Calculated properties

- orthorhombic Ti₃PdO (space group #63): r2SCAN meta-GGA titanium 3d density of states at the Fermi energy per eV per titanium atom 0.92, palladium 4d density of states at the Fermi energy per eV per palladium atom 0.25, oxygen 2p density of states at the Fermi energy per eV per oxygen atom 0.038
- triclinic ZrTiBr₆ (space group #2): r2SCAN+U+rVV10 mean Bader basin volume V_Bader of Zr 12.8 Å^3, mean Bader basin volume V_Bader of Ti 11.7 Å^3, mean Bader basin volume V_Bader of Br 36.5 Å^3
- tetragonal In₂TeSe₄ (space group #87), Teᵢ: r2SCAN+rVV10 with HSE06 band edges ZPL energy for electron capture by the +1 charge state 1.15 eV, relaxation energy for electron capture in charge state +1 0.95 eV
- monoclinic C₅H₁₁CoNO₇S (space group #4): r2SCAN+rVV10 saturation magnetic polarisation Js 0.15 T
- triclinic LaYFe₂C₄ (space group #1), periodic 2/2 multilayer: HSE06 hybrid DFT (remark: doubtful: it includes the strain energy of another functional's geometry) enthalpy of formation -0.09 eV/atom
- monoclinic Ba₂CaGa₂P₄ (space group #12): r2SCAN+rVV10 shifted to the HSE06 gap computed onset energy in excess of the band gap Eg 0.13 eV, direct absorption edge (α = 10 μm⁻¹) 2.36 eV, α at 589 nm (direct transitions only) 5.5 per μm, ideal solar cell efficiency for a 0.5 μm thick absorber with direct absorption only 23.0 %
- NbVO5 (space group Ama2), +1.2% biaxial strain in the (001) plane: DFT (PBEsol) lowest optical phonon frequency at Γ (imaginary shown as negative) 35.60 cm⁻¹, relative permittivity εr (electronic contribution, averaged over directions) 3.675, polarization-averaged long-wavelength refractive index 1.917
- tetragonal YPO₄, Oᵢ: HSE06 hybrid DFT donor level (0/+) above Ev 0.95 eV, donor ionization energy (0/+) 6.87 eV, acceptor ionization energy (−/0) 3.95 eV, acceptor level (−/0) below Ec 3.88 eV, double acceptor level (2−/−) above Ev 4.65 eV, double acceptor level (2−/−) below Ec 3.17 eV
- α-quartz SiO₂, Liᵢ, in the growth regime where the defect forms most readily: r2SCAN with HSE06 band edges (remark: further charges may be stable) E_f(q = +1, EF = E_VBM) -4.28 eV
- rhombohedral MgTi₃Ni₄ (space group #166): vdW-DF-C09 (remark: doubtful: it includes the strain energy of another functional's geometry) enthalpy of formation -0.36 eV/atom
- orthorhombic TiRu₃O₈ (space group #71): r2SCAN meta-GGA 3d orbital population per Ti atom (occupied states) 1.9, Ti 3d-band center vs. EF (occupied states) -4.72 eV, 4d orbital population per Ru atom (occupied states) 5.9, Ru 4d-band center vs. EF (occupied states) -3.70 eV, 2p orbital population per O atom (occupied states) 4.8, O 2p-band center vs. EF (occupied states) -4.72 eV
- LaAu3Sc4O12 (space group Im-3): r2SCAN meta-GGA centre of the most intense infrared absorption band 455 cm⁻¹, infrared intensity IIR of the strongest IR-active phonon 9921 km/mol, total IR intensity 19066 km/mol, maximum polar LO phonon wavenumber 651 cm⁻¹
- hexagonal HfZrAsP (space group #186): r2SCAN meta-GGA volume 19.1 Å³/atom
- InP(100) grown on CaH₂(001): r2SCAN+rVV10 interface separation energy 1.15 J/m2, shortest nearest-neighbor distance across the interface 1.95 Å, interface dipole barrier 1.61 eV
- tetragonal AgGaSnSe₄ (space group #82): r2SCAN+rVV10 and r2SCAN (remark: signs depend on the cell's orientation) e14 0.17 C m⁻², e15 0.01 C m⁻², e31 0.09 C m⁻², e36 0.20 C m⁻²
- tetragonal SrAg₃Au (space group #107): r2SCAN meta-GGA imaginary part of the interband dielectric function at 3 eV 3.4, imaginary part of the interband dielectric function at 5 eV 4.1
- monoclinic ScAs₃S₆ (space group #11): r2SCAN meta-GGA non-SOC r2SCAN band gap 0.78 eV
- kieserite-type MnSeO₄·H₂O: r2SCAN+U volume 11.6 Å³/atom
- K2WF7 (space group C2/c): r2SCAN+U W-projected spin moment magnitude from a calculation with spin-orbit coupling 0.46 μB, net spin magnetisation including spin-orbit coupling 0.97 μB per formula unit
- Ra4PbO5 (space group I4): r2SCAN meta-GGA energy separation between the two highest valence bands 0.44 eV
- orthorhombic Tl₃VSe₂S₂ (space group #42): r2SCAN+rVV10 mean Bader effective charge QB of Tl 0.59 e, mean Bader effective charge QB of V 1.51 e, mean Bader effective charge QB of Se -0.79 e, mean Bader effective charge QB of S -0.85 e
- ScVO4 (space group Cmcm), Cl on O's site, site 8f at 0 0.24 0.04: r2SCAN with HSE06 band edges (remark: further charges may be stable) no. of unpaired electrons for defect charge +1 0.00, no. of unpaired electrons for defect charge 0 1
- orthorhombic Hf₂ZrMn (space group #63): r2SCAN meta-GGA computed energy band gap 0.00 eV
- LaZn(100) grown on KNdS₂(10-14): r2SCAN+rVV10 (remark: this method failed a lab check: work of separation) interface separation energy 0.901 J/m2
- tetragonal ScZrP₂ (space group #123): SevenNet-0 (machine-learned potential) shear modulus (VRH average) 51.48 GPa, E_VRH 135.4 GPa, C11 187.9 GPa, C12 127.4 GPa, C13 54.03 GPa, C33 253.2 GPa
- rhombohedral Bi₆MoO₁₂ (space group #148), temperature: 900, bands: hse06, carriers: electrons, doping: 19: perturbation theory (r2SCAN) high-frequency dielectric constant ε∞ used in the AMSET calculation 6.6
- monoclinic Ag₂Ga₈Al (space group #12): r2SCAN meta-GGA width of the photon-energy range with hyperbolic dispersion 0.00 eV, mean interband ε″ (800–2500 nm) 72
- (110) cubic La₃AlO surface (space group #221): r2SCAN+rVV10 work function 2.77 eV
- BaAu5 (space group F-43m): DFT-LDA computed energy band gap 0.00 eV [expt.: BaAu5 (P6/mmm): band gap 0 eV (a metal, no gap)]
- rhombohedral KPrS₂ (space group #166), 600 K: r2SCAN+rVV10 a-axis lattice thermal conductivity 2.5 W/m·K, κph ∥ b 2.5 W/m·K, lattice part of the thermal conductivity along c 1.2 W/m·K
- Mn10RhPd33I2 (space group Amm2): r2SCAN meta-GGA computed energy band gap 0.00 eV
- cubic YZrAl₄ (space group #216): r2SCAN meta-GGA reflectance at a wavelength of 450 nm 56 %, reflectance at a wavelength of 550 nm 60 %, reflectance at a wavelength of 633 nm 60 %, reflectance at a wavelength of 650 nm 59 %